According to DFT-r2SCAN, Mn7Co5Po2 (space group Amm2) (remark: the magnetic order is undecided) has a highest magnetic moment on any atom of 3.74 μ_B, a net magnetization of 0.00 T, a magnitude of the spin polarization at the Fermi level of 0.00 % and a FM stabilisation energy against the most favourable competing order of -86.7 meV per magnetic atom.